{"formula": "Y2MnP3", "sg": "P6_3/mmc, #194", "xc": "GGA-PBE", "conventional cell volume (24 atoms) [Å³]": 437.5}
{"formula": "K3Ni2F7", "sg": "I4/mmm, #139", "xc": "r2SCAN+U", "conventional cell volume (24 atoms) [Å³]": 338.9, "volume per atom [Å³]": 14.12}
{"formula": "ScAlGe", "sg": "P-62m, #189", "xc": "PET-OMat-S (machine-learned potential)", "conventional cell volume (9 atoms) [Å³]": 164.2, "volume per atom [Å³]": 18.24}
{"formula": "Sc5Co4Ge", "sg": "P4/mmm, #123", "xc": "LDA", "remark": "doubtful", "conventional cell volume (10 atoms) [Å³]": 146.6}
{"formula": "Li3PSe4", "sg": "P-43m, #215", "xc": "HSEsol", "conventional cell volume [Å³]": 180.2, "number of formula units Z": 1}
{"formula": "RuCuAl4", "sg": "I422, #97", "xc": "GGA-PBEsol", "conventional cell volume [Å³]": 180.4, "number of atoms in the cell": 12}
{"formula": "MoSi", "sg": "P2_13, #198", "xc": "r2SCAN+rVV10", "conventional cell volume (Z = 4) [Å³]": 114.3}
{"formula": "Al2SeS", "sg": "R3m", "xc": "MACE-MPA-0+D3(BJ) (machine-learned potential)", "conventional cell volume (hexagonal axes) [Å³]": 285.8, "number of formula units Z": 3}
{"formula": "C15 YIr2", "sg": "Fd-3m", "xc": "optB86b-vdW", "conventional cell volume (Z = 8) [Å³]": 428.2}
{"formula": "GdScSi4", "sg": "I-4m2, #119", "xc": "GGA-PBEsol", "conventional cell volume (12 atoms) [Å³]": 214.6, "volume per atom [Å³]": 17.88}
{"formula": "TiTaSi4", "sg": "Amm2, #38", "xc": "PET-OMAD-S (machine-learned potential)", "conventional cell volume (Z = 2) [Å³]": 170.7}
{"formula": "PbS", "sg": "I4/mmm", "xc": "r²SCAN", "conventional cell volume (4 atoms) [Å³]": 106.3}